Simulation summary

r2SCAN+rVV10 run on TaN (101̄1) [P6̄m2] on CaHCl (001) [P4/nmm] (remark: this method failed a lab check: work of separation) finished: work of separation = 0.97 J/m²
optPBE-vdW run on thortveitite-type manganese pyroarsenate, spins antiparallel between neighbouring (001) planes (remark: doubtful: it includes the strain energy of another functional's geometry) finished: energy relative to the ferromagnetic start = -15.10 meV per Mn atom
r2SCAN run on BeGa2SiAs4 in I-4 finished: density = 4.77 g/cm³, energy above competing phases = 4 meV/atom, cohesive energy = 3.57 eV/atom
LDA run on SSb₂Se₂ in C2/m finished: volume = 25.2 Å³/atom
r2SCAN run on IrAl3 in P63/mmc finished: unscreened plasma energy of free electrons = 3.43 eV, least unscreened plasma energy over polarisations = 3.34 eV, lowest plasmon = 19.53 eV, sunlight absorbed by an opaque piece = 62 %, daylight through a 10 nm film = 37 %, width of hyperbolic range = 0.00 eV
r2SCAN run on Zn2Al in P-3m1 (remark: doubtful: the k-mesh, or the interpolation on it, may be too coarse) finished: density of states within about 0.2 eV of the Fermi level = 0.212 states/eV per atom
Boltzmann equation in r2SCAN run on Cs₃IS₄SiSr in P2₁/c, temperature: 300 finished: mean lattice thermal conductivity in r2SCAN at 300 K = 0.26 W/(m K), lattice thermal conductivity in its worst direction at 300 K by the Boltzmann equation in r2SCAN = 0.18 W/(m K), ratio of the best direction's lattice thermal conductivity to the worst's at 300 K by the Boltzmann equation in r2SCAN = 1.66, mean width of the phonons, as a share of their frequency, at 300 K by the Boltzmann equation in r2SCAN = 6.12 %, share of the lattice thermal conductivity that is tunnelling between modes at 300 K by the Boltzmann equation in r2SCAN = 53.59 %
r2SCAN+rVV10 run on Ba₂BiCa₂SSb in I4mm, (110) surface, terminated by a half layer of Ca over Ba₂BiSbS, from the bulk band edges finished: surface electron affinity = 1.90 eV
r2SCAN+rVV10 with HSE06 band edges run on Mo (110)–monolayer WSe₂ interface (remark: this method failed a lab check: a barrier's change between two contacts, against spectra) finished: electron barrier = 0.736 eV, hole barrier = 1.01 eV
DD-RSH-CAM run on cesium hexafluorohafnate in P3̄m1, H interstitial (Hᵢ) finished: transition level above valence band (+1/-1) = 9.31 eV, transition level below conduction band (+1/-1) = 4.21 eV
r2SCAN + SOC run on Y3Ag3TiS8 in R-3m, holes (remark: The undoped crystal's own electrons and holes change the coefficient by 10 μV/K or more up to 10¹⁹ per cm³ at 900 K, and the second set's often at heavier doping and lower temperature too. Those values hang on the gap, and on giving electrons and holes the same relaxation time. r2SCAN usually makes a gap too narrow. HSE06 gives these bands a gap of 1.70 eV) finished: highest power factor over relaxation time (300 K) = 21 ×10¹⁰ W/(m K² s), highest power factor over relaxation time (600 K) = 44 ×10¹⁰ W/(m K² s), highest power factor over relaxation time (900 K) = 69 ×10¹⁰ W/(m K² s)
r2SCAN run on LaCoGeSi2 in I4mm finished: quadrupole coupling size (Co) = 18.8 MHz, highest NQR line (Co) = 4.02 MHz, field gradient Vzz (Ge) = -5.97 ×10²¹ V/m², field gradient's asymmetry (Ge) = 0.00, quadrupole coupling size (Ge) = 28.3 MHz, highest NQR line (Ge) = 4.71 MHz
HSE06 run on AcBr₄Ca₂P in P3m1 finished: theoretical band gap = 2.86 eV
r2SCAN run on As₂BaO₆ in P3̄1m, T/K = 600 finished: median speed (heat carriers along the best direction) = 2.5 km/s, median lifetime (heat carriers along the best direction) = 2.6 ps
r2SCAN run on AsK₂Pd₃ in R3̄m finished: interband ε2 (3 eV) = 9.8, interband ε2 (5 eV) = 4.2
r2SCAN run on Nb5Ga2Al in I4/mcm finished: resistivity times mean free path along worst axis = 20.9 ×10⁻¹⁶ Ω m²
SOGGA run on As₄N₃O₆Rb in P6/mmm finished: mean electronic relative permittivity = 3.573, onset of strong absorption (10 per μm) = 3.834 eV, reflectance at 589 nm = 13.01 %, refractive index at 589 nm = 2.129, extinction coefficient at 589 nm = 0.000, refractive index at 193 nm = 2.025
r2SCAN+U run on olivine iron phosphate in Pnma finished: energy above hull = 9 meV/atom, density = 3.77 g/cm³; vs expt.: density = 3.75 g/cm³ (η, crystal structure)
r2SCAN run on Cd₆O₈Rh in Fm3̄m finished: net magnetic moment = 0.07 μB/atom
HSE06 + SOC run on ordered RuAs₁.₅P₀.₅ in Pm finished: undoped Seebeck coefficient (best conducting, 600 K) = 493 μV/K, undoped Seebeck coefficient (best conducting, 900 K) = 322 μV/K, undoped Seebeck coefficient (second, 600 K) = 143 μV/K, undoped Seebeck coefficient (second, 900 K) = 20 μV/K, undoped Seebeck coefficient (third, 600 K) = 172 μV/K, undoped Seebeck coefficient (third, 900 K) = 132 μV/K
r2SCAN run on Au₂Ca₂Sc in P4/mbm finished: electrons per atom (filled shells, Sc 3d) = 1.9, band centre from the Fermi level (filled shells, Sc 3d) = -1.45 eV, electrons per atom (filled shells, Au 5d) = 9.8, band centre from the Fermi level (filled shells, Au 5d) = -5.01 eV
r2SCAN run on Cu₃Fe₂MgO₈ in R3̄m, (112̄0) surface, terminated by a half layer of Cu₂O₄ over CuMgFe₂O₄ finished: moment within spheres of topmost atoms (Cu) = 0.00 μB
r2SCAN run on silicon oxide phosphate in R3̄, neutral O vacancy defect (Vac(O)), 18f site at (0.06, 0.21, 0.96), O-rich conditions finished: unrelaxed formation energy = 5.58 eV, change of net moment = 0.0 μB
rVV10 run on HNbSe₂ in R3m finished: shear modulus (Hill average) = 30.58 GPa, Young's modulus (Hill average) = 76.86 GPa, elastic constant C11 = 181.1 GPa, elastic constant C12 = 55.10 GPa, elastic constant C13 = 14.01 GPa, elastic constant C33 = 50.39 GPa